When Ca2LaMg (P4mm) is calculated with DFT-r2SCAN, the absolute value of the nuclear quadrupole coupling constant of magnesium is 1.62 MHz and the highest-frequency Mg NQR line is 0.487 MHz.
We ran DFT-r2SCAN on GdTcRhSi2 (I-4m2) and found that its absolute value of the nuclear quadrupole coupling constant of technetium is 20.7 MHz, its highest-frequency Tc NQR line is 3.46 MHz, its Vzz at the Rh nucleus is 6.82 ×10²¹ V/m², its (Vxx − Vyy)/Vzz at the Rh site is 0.00, its Vzz at the Si nucleus is -2.62 ×10²¹ V/m² and its (Vxx − Vyy)/Vzz at the Si site is 0.81.
When La6ZnIn (I4/mmm) is calculated with DFT-r2SCAN, the absolute value of the nuclear quadrupole coupling constant of indium is 56.7 MHz and the highest-frequency In NQR line is 9.44 MHz.
When Sr2CaLa (P4mm) is calculated with DFT-r2SCAN, the absolute value of the nuclear quadrupole coupling constant of lanthanum is 5.97 MHz and the highest-frequency La NQR line is 1.28 MHz.
We ran DFT-r2SCAN on BaAl2Si2 (P-3m1) and found that its absolute value of the nuclear quadrupole coupling constant of aluminum is 0.260 MHz, its highest-frequency Al NQR line is 0.078 MHz, its Vzz at the Si nucleus is -0.53 ×10²¹ V/m² and its (Vxx − Vyy)/Vzz at the Si site is 0.00.
We ran DFT-r2SCAN on CaH2P4O12 (P2_1/c) and found that its absolute value of the nuclear quadrupole coupling constant of hydrogen is 0.165 MHz and its highest-frequency H NQR line is 0.126 MHz.
When Ca2LaZn2Ga2 (R-3m) is calculated with DFT-r2SCAN, the absolute value of the nuclear quadrupole coupling constant of lanthanum is 7.05 MHz, the highest-frequency La NQR line is 1.51 MHz, the Vzz at the Zn nucleus is 8.30 ×10²¹ V/m², the (Vxx − Vyy)/Vzz at the Zn site is 0.00, the absolute value of the nuclear quadrupole coupling constant of zinc is 24.5 MHz and the highest-frequency Zn NQR line is 7.34 MHz.
We ran DFT-r2SCAN on MoCoP2 (Pnma) and found that its absolute value of the nuclear quadrupole coupling constant of cobalt is 15.9 MHz and its highest-frequency Co NQR line is 3.33 MHz.